S$_3$Sr (Aea2), P-for-S substitution, 4a site at (0, 0, 0.46) / r2SCAN+rVV10 with HSE06 band edges / ZPL of the conduction-band-to-defect transition (initial charge state 0): 1.03 eV / relaxation energy E$_{rel}$ (electron capture, initial charge 0): 0.46 eV / mean phonon energy ħω for electron capture at q = 0: 28 meV / lower bound on the Huang–Rhys factor S for electron capture in charge state 0: 16.3 / classical nonradiative multiphonon (NMP) barrier for electron capture in charge state 0: 0.18 eV / emission peak energy for radiative electron capture in charge state 0: 0.58 eV
ordered ZnSe$_{0.2}$S$_{0.8}$ (I$\bar{4}$m2), vacancy on the Se sublattice / r2SCAN with HSE06 band edges / zero-phonon line energy E$_{ZPL}$ for capture of a hole by the defect with charge +1: 1.81 eV / reorganisation energy λ for hole capture by a centre of charge +1: 1.14 eV / mean phonon energy of the q → q + 1 hole-capture transition with q = +1: 16 meV / lower bound on the HR factor for hole capture at charge +1: 69.4 / classical barrier ΔE$_b$ for non-radiative hole capture in the +1 charge state: 0.10 eV / emission peak energy for radiative hole capture in charge state +1: 0.67 eV
scheelite-type SrMoO4 (I41/a), Sr vacancy / r2SCAN with HSE06 band edges (remark: further charges may be stable) / ZPL of the conduction-band-to-defect transition (initial charge state -1): 3.77 eV / relaxation energy E$_{rel}$ (electron capture, initial charge -1): 1.37 eV / mean phonon energy ħω for electron capture at q = -1: 63 meV / lower bound on the Huang–Rhys factor S for electron capture in charge state -1: 21.6 / classical nonradiative multiphonon (NMP) barrier for electron capture in charge state -1: 1.05 eV / emission peak energy for radiative electron capture in charge state -1: 2.40 eV
HfOS (P2$_1$3), vacancy on the O sublattice / r2SCAN with HSE06 band edges (remark: further charges may be stable) / ZPL of the conduction-band-to-defect transition (initial charge state +2): 2.12 eV / relaxation energy E$_{rel}$ (electron capture, initial charge +2): 0.59 eV / mean phonon energy ħω for electron capture at q = +2: 22 meV / lower bound on the Huang–Rhys factor S for electron capture in charge state +2: 27.4 / emission peak energy for radiative electron capture in charge state +2: 1.53 eV
Bi$_3$O$_6$Sc (R$\bar{3}$), N-for-O substitution, Wyck. 18f, x/a = 0.02, y/b = 0.17, z/c = 0.88 / r2SCAN with HSE06 band edges (remark: further charges may be stable) / ZPL of the conduction-band-to-defect transition (initial charge state 0): 2.46 eV / relaxation energy E$_{rel}$ (electron capture, initial charge 0): 0.83 eV / mean phonon energy ħω for electron capture at q = 0: 52 meV / lower bound on the Huang–Rhys factor S for electron capture in charge state 0: 16.1 / classical nonradiative multiphonon (NMP) barrier for electron capture in charge state 0: 0.80 eV / emission peak energy for radiative electron capture in charge state 0: 1.63 eV
BaSe$_2$ (C2/c), N-for-Se substitution / r2SCAN+rVV10 with HSE06 band edges / zero-phonon line energy E$_{ZPL}$ for capture of a hole by the defect with charge -1: 1.14 eV / reorganisation energy λ for hole capture by a centre of charge -1: 0.50 eV / mean phonon energy of the q → q + 1 hole-capture transition with q = -1: 24 meV / lower bound on the HR factor for hole capture at charge -1: 20.9 / classical barrier ΔE$_b$ for non-radiative hole capture in the -1 charge state: 0.21 eV / emission peak energy for radiative hole capture in charge state -1: 0.65 eV
Ag$_2$Se$_2$SnTe (Cmc2$_1$), Sb-for-Sn substitution / r2SCAN+rVV10 with HSE06 band edges / ZPL of the conduction-band-to-defect transition (initial charge state +1): 0.42 eV / relaxation energy E$_{rel}$ (electron capture, initial charge +1): 0.18 eV / mean phonon energy ħω for electron capture at q = +1: 17 meV / lower bound on the Huang–Rhys factor S for electron capture in charge state +1: 10.4 / classical nonradiative multiphonon (NMP) barrier for electron capture in charge state +1: 0.08 eV / emission peak energy for radiative electron capture in charge state +1: 0.24 eV
K2Au2SnS4 (P-1), Mn on Sn's site / r2SCAN+rVV10 with HSE06 band edges / ZPL of the conduction-band-to-defect transition (initial charge state 0): 1.47 eV
SrCaO2 (I41/amd), interstitial O / r2SCAN with HSE06 band edges / zero-phonon line energy E$_{ZPL}$ for capture of a hole by the defect with charge -2: 3.00 eV / reorganisation energy λ for hole capture by a centre of charge -2: 1.36 eV / mean phonon energy of the q → q + 1 hole-capture transition with q = -2: 43 meV / lower bound on the HR factor for hole capture at charge -2: 31.7 / classical barrier ΔE$_b$ for non-radiative hole capture in the -2 charge state: 0.50 eV / emission peak energy for radiative hole capture in charge state -2: 1.64 eV
P$_6$Sb$_4$Se$_{18}$ (P2$_1$/c), vacancy on the P sublattice, crystallographic site 4e, x/a = 0.25, y/b = 0.65, z/c = 0.69 / r2SCAN+rVV10 with HSE06 band edges / ZPL of the conduction-band-to-defect transition (initial charge state 0): 1.21 eV / relaxation energy E$_{rel}$ (electron capture, initial charge 0): 0.60 eV / mean phonon energy ħω for electron capture at q = 0: 17 meV / lower bound on the Huang–Rhys factor S for electron capture in charge state 0: 36.6 / classical nonradiative multiphonon (NMP) barrier for electron capture in charge state 0: 0.15 eV / emission peak energy for radiative electron capture in charge state 0: 0.61 eV
Er$_3$K$_4$O$_8$Sc (R$\bar{3}$m), vacancy on the Er sublattice / r2SCAN with HSE06 band edges / ZPL of the conduction-band-to-defect transition (initial charge state -2): 3.41 eV / relaxation energy E$_{rel}$ (electron capture, initial charge -2): 1.14 eV / mean phonon energy ħω for electron capture at q = -2: 42 meV / lower bound on the Huang–Rhys factor S for electron capture in charge state -2: 26.9 / classical nonradiative multiphonon (NMP) barrier for electron capture in charge state -2: 1.13 eV / emission peak energy for radiative electron capture in charge state -2: 2.27 eV
α-O$_5$V$_2$ (Pmmn), vacancy on the O sublattice, crystallographic site 4e, x/a = 0.25, y/b = 0.1, z/c = 0.49 / r2SCAN+rVV10 with HSE06 band edges (remark: further charges may be stable) / zero-phonon line energy E$_{ZPL}$ for capture of a hole by the defect with charge +1: 2.41 eV / reorganisation energy λ for hole capture by a centre of charge +1: 0.64 eV / mean phonon energy of the q → q + 1 hole-capture transition with q = +1: 95 meV / lower bound on the HR factor for hole capture at charge +1: 6.7 / classical barrier ΔE$_b$ for non-radiative hole capture in the +1 charge state: 1.23 eV / emission peak energy for radiative hole capture in charge state +1: 1.77 eV